Simulation summary

r2SCAN+rVV10 run on monoclinic Tl5Rh2Cl12 (C2/m) finished: magnetic moment = 0.00 μB per formula unit
r2SCAN run on Nb3Mo3CoAg (R3) (remark: another spin order may be lower) finished: magnetic moment = 2.14 μB per formula unit
r2SCANh run on triclinic Mg15BeSi16As24P8 (P1) finished: magnetic moment = 0.00 μB per formula unit
PBE0 run on hexagonal BaSrMn2O6 (P-6m2) (remark: not the ground state) finished: magnetic moment = 6.0 μB per formula unit
HSE06 run on quaternary Heusler MnCoNiAl finished: magnetic moment = 5.20 μB per formula unit
r2SCAN run on Ti4Mn2C5As (P63/mmc) finished: magnetic moment = 0.00 μB per formula unit
HSEsol run on cubic Ca2Si (Fm-3m) finished: magnetic moment = 0.00 μB per formula unit
r2SCAN+rVV10 run on tetragonal LaNbSi (P4/nmm) finished: magnetic moment = 0.00 μB per formula unit